First-principles data

r2SCAN meta-GGA gives Mg2PdAl (P63/mmc) an unscreened plasma energy of the conduction electrons of 6.02 eV, a minimum unscreened plasma energy over polarizations of 3.68 eV, a lowest plasmon excitation energy of 14.33 eV, a localized surface plasmon resonance quality factor −ε1/ε2 at 633 nm of 0.16, a fraction of incident sunlight absorbed by an opaque specimen of 36 % and a visible light transmittance of a 10 nm film of 25 %. r2SCAN meta-GGA gives tetragonal VSiAs (No. 129) an absorption cross section per unit volume of a small sphere in water from 400 to 700 nm of 6.4 μm²/μm³ and an absorption cross section per unit volume of a small sphere in water from 700 to 1350 nm of 2.6 μm²/μm³. r2SCAN meta-GGA gives tetragonal Nb₂Ni₂In (No. 127) an unscreened plasma energy of the conduction electrons of 2.59 eV, a minimum unscreened plasma energy over polarizations of 2.14 eV, a lowest plasmon excitation energy of 16.75 eV, a fraction of incident sunlight absorbed by an opaque specimen of 41 %, a visible light transmittance of a 10 nm film of 15 % and a hyperbolic spectral bandwidth Δ(ħω) of 0.00 eV. r2SCAN+rVV10 gives rhombohedral Cs₄ZnP₂ (No. 166) an energy above the convex hull of 0.0 meV atom⁻¹, a cohesive energy of the solid of 2.23 eV/atom and a mass per unit volume of 3.74 g/cm³. HSE06 hybrid DFT predicts that substitutional Au on the La site in A-type lanthanum(III) oxide has a ZPL of the conduction-band-to-defect transition (initial charge state +3) of 4.54 eV, a Franck–Condon relaxation energy on electron trapping by the +3 charge state of 1.33 eV, a mean phonon energy of the q → q − 1 electron-capture transition with q = +3 of 91 meV, a lower bound on the Huang–Rhys factor S for electron capture in charge state +3 of 14.7, a classical barrier for electron capture by multiphonon emission at a center of charge +3 of 1.94 eV and a PL band maximum ħω_max for radiative capture of a CBM electron in charge state +3 of 3.21 eV. r2SCAN meta-GGA predicts that tetragonal CuAsO₄ (No. 109) has an energy offset ΔE to the next same-spin valence band of 0.01 eV. r2SCAN+U gives tetragonal terbium chromate(V) (TbCrO₄) (No. 98) a Bader partial charge averaged over Tb sites of 2.27 e, a Bader partial charge averaged over Cr sites of 2.11 e and a Bader partial charge averaged over O sites of -1.10 e. As measured, Ta (bcc, Im-3m) has a mean surface energy of 2.9 J/m² (value for 0 K). r2SCAN meta-GGA predicts that a (100) slab of cubic tantalum metal (Ta) (No. 229) (outermost layer Ta, subsurface Ta) has a surface energy γ of 2.67 J m⁻². r2SCAN meta-GGA gives AuAs2 (Pa-3) a Bader partial charge averaged over Au sites of -0.24 e and a Bader partial charge averaged over As sites of 0.12 e. r2SCAN meta-GGA gives Ta2VMn3 (P63/mmc) a number of electrons in occupied 5d states per Ta atom of 4.1, a DOS-weighted average of E − EF over occupied Ta 5d states of -2.19 eV, a number of electrons in occupied 3d states per V atom of 3.9, a DOS-weighted average of E − EF over occupied V 3d states of -1.88 eV, a number of electrons in occupied 3d states per Mn atom of 5.8 and a DOS-weighted average of E − EF over occupied Mn 3d states of -2.38 eV. r2SCAN+rVV10 predicts that substitutional Cu on the Mg site (site 3 of 4) in tetragonal Mg₇NiO₈ (No. 123) (1 out of 28) (remark: doubtful) has an energy of substitution of 4.87 eV. r2SCAN meta-GGA predicts that the (100) surface of PbGa2O4 (Ama2) has a surface energy γ of 0.84 J m⁻². r2SCAN meta-GGA predicts that CuAg6Au12 (R-3) has a free-carrier plasma frequency of 7.30 eV, a root mean square (RMS) electron velocity on the Fermi surface of 11.5 ×10⁵ m/s, a resistivity–mean free path product (ρλ) of 11.1 ×10⁻¹⁶ Ω m², a lowest Drude plasma frequency of 6.94 eV, a maximum plasma frequency of 7.48 eV and a ρλ along the most favorable axis of 10.7 ×10⁻¹⁶ Ω m². AM05 gives tetragonal Ca₄Zn (No. 139) (at the lattice parameters of Sr₄Zn) a min. optical phonon freq. at Γ (imag. as negative) of 55.11 1/cm. r2SCAN+rVV10 gives BaPd2Bi (Pmmn) a single-crystal elastic constant C44 of 7.3 GPa, a single-crystal elastic constant C55 of 12.5 GPa and a single-crystal elastic constant C66 of 17.1 GPa. r2SCAN+rVV10 gives a (010) slab of triclinic KAlH₄P₄O₁₄ (No. 2) (outermost layer a half-occupied layer of KH₂, subsurface O) an offset of occupied surface levels above the VB edge of 0.16 eV and an isotropic surface stress f (tensile positive) of 0.0 N/m. r2SCAN+rVV10 and r2SCAN predicts that cubic ordered Mg₀.₇₅Zn₀.₂₅Se (No. 215) has an electron Fröhlich coupling constant of 0.632, a conduction-band polaron binding energy of 24 meV, an electron-polaron mass m_pol of 0.22 m₀, a Fröhlich electron-phonon coupling parameter for holes of 1.55, a h⁺ polaron binding energy of 61 meV and a hole polaron effective mass of 1.6 m₀. DFT (PBEsol) predicts that SrSiF6 (Fm-3m) has a min. optical phonon freq. at Γ (imag. as negative) of -27.66 1/cm, a mean high-frequency relative permittivity of 1.805, a n_avg (long-wavelength limit, mean over directions) of 1.343 and a birefringence (ne − no) of 0.000. r2SCAN meta-GGA predicts that La2MgAu4Sn (P-3m1) has a Bader partial charge averaged over La sites of 1.63 e, a Bader partial charge averaged over Mg sites of 1.50 e, a Bader partial charge averaged over Au sites of -1.19 e and a Bader partial charge averaged over Sn sites of 0.01 e. Measurements on MnS (Fm-3m) find a cohesive energy of 773 kJ/mol (heats of formation). Measurements on MnS (α, cubic, Fm-3m) find a density of 4 g/cm³ (298 K). r2SCAN meta-GGA gives MnS (Amm2) an energy above the convex hull of 140 meV atom⁻¹, a cohesive energy of the solid of 4.07 eV/atom and a mass per unit volume of 3.41 g/cm³. r2SCAN meta-GGA predicts that LaScGa2Al2 (P-3m1) has a product of resistivity and electron mean free path along the least favourable axis of 17.4 ×10⁻¹⁶ Ω m². r2SCAN meta-GGA gives orthorhombic YbOsB₂ (No. 62) a bulk modulus K of 212 GPa. PBEsol+DMFT at 600 K with a fixed double counting predicts that rhombohedral Nb₃O (No. 167) has a magnetic-ion PDOS normalized to the total DOS at the poorer DMFT gap edge (0 when the gap is absent or determined by a wide band) of 0.00 %. r2SCAN+rVV10 predicts that trigonal Rb₆HgO₂ (No. 162) has a Bader partial charge averaged over Rb sites of 0.66 e, a Bader partial charge averaged over Hg sites of -0.98 e and a Bader partial charge averaged over O sites of -1.48 e. r2SCAN+rVV10 predicts that trigonal WMo₂Te₄Se₂ (No. 156) has an average Bader volume of W of 16.4 Å3, an average Bader volume of Mo of 15.2 Å3, an average Bader volume of Te of 31.0 Å3 and an average Bader volume of Se of 25.7 Å3. r2SCAN meta-GGA gives BaAu12 (I4/mmm) an Im ε_inter at ħω = 0.5 eV of 93, an Im ε_inter at ħω = 0.75 eV of 57, an Im ε_inter at ħω = 1 eV of 41, an Im ε_inter at ħω = 1.25 eV of 32, an Im ε_inter at ħω = 1.5 eV of 20 and an Im ε_inter at ħω = 2 eV of 11. r2SCAN+U gives orthorhombic CoPt₃O₆ (No. 65) a single-crystal elastic constant C11 of 356 GPa, a single-crystal elastic constant C12 of 160 GPa, a single-crystal elastic constant C13 of 139 GPa, a single-crystal elastic constant C22 of 367 GPa, a single-crystal elastic constant C23 of 156 GPa and a single-crystal elastic constant C33 of 359 GPa. DFT (PBEsol) predicts that cubic ZnMn₂Se₄ (No. 227) has a minority-spin electron-phonon coupling constant λ of 0.37 and a transport EPC parameter in the minority spin channel of 0.39. r2SCAN, against HSE06's band edges predicts that an O self-interstitial in monoclinic Y₂MoO₆ has a donor transition level below the conduction band minimum of 2.66 eV, an acceptor level position above Ev of 1.77 eV and a distance of the deepest charge transition level from the closer band edge of 1.65 eV. DFT (PBEsol) predicts that orthorhombic MnAuNiAl (No. 47) (at the lattice parameters of MnRhNiAl) has a net magnetization of 0.94 Bohr magnetons per atom. r2SCAN meta-GGA gives tetragonal BaLaPd₄Si₄ (No. 123) a volume per atom of 19.7 Å³/atom. r2SCAN+rVV10 gives monoclinic KVS₂ (No. 15) a mh* (∥ b) of 1.3 m₀ and an a-axis hole effective mass of 17 m₀.